Tl3CsBr4 in Cmmm by HSE06 hybrid DFT => calculated band gap 3.30 eV
C40 CrSi2 in P6222, -2% equibiaxial strain in (0001) by DFT (PBEsol) => calculated band gap 0.40 eV [experiment: unstrained CrSi2 (C40, P6222): band gap 0.35 eV (thermal gap, resistivity and Hall effect)]